RbK2AuO2 [Pnnm] | DFT-r2SCAN | ΔE_hull: 3 meV atom⁻¹ | E_coh: 3.07 eV/atom | theoretical density: 4.68 g/cc | formation energy per atom including spin-orbit coupling: -1.147 eV/atom
SrB2Se4 [P2_1/c] | DFT-r2SCAN | ΔE_hull: 20 meV atom⁻¹ | E_coh: 4.28 eV/atom | theoretical density: 4.51 g/cc
Sr2HfCl8 [C2/m] | r2SCAN+rVV10 | ΔE_hull: 41 meV atom⁻¹ | E_coh: 4.46 eV/atom | theoretical density: 3.38 g/cc | formation energy per atom including spin-orbit coupling: -2.544 eV/atom
Li3V2O2(PO4)2 [P-1] | r2SCAN+U | ΔE_hull: 24 meV atom⁻¹ | theoretical density: 3.38 g/cc
Ag8SnTe6 [Pmn2_1] | r2SCAN+rVV10 | ΔE_hull: 44 meV atom⁻¹ | E_coh: 2.99 eV/atom | theoretical density: 7.20 g/cc | formation energy per atom including spin-orbit coupling: -0.062 eV/atom
Ra3HgTa2O9 [P-3m1] | DFT-r2SCAN | ΔE_hull: 0.0 meV atom⁻¹ | E_coh: 5.92 eV/atom | theoretical density: 10 g/cc | formation energy per atom including spin-orbit coupling: -2.825 eV/atom
ordered FrIn0.5Ga0.5I3 [Fm-3m] | r2SCAN+rVV10 | ΔE_hull: 42 meV atom⁻¹ | theoretical density: 5.41 g/cc | formation energy per atom including spin-orbit coupling: -1.028 eV/atom
NaCu2NbS4 [Ama2] | DFT-r2SCAN | ΔE_hull: 24 meV atom⁻¹ | E_coh: 4.28 eV/atom | theoretical density: 3.22 g/cc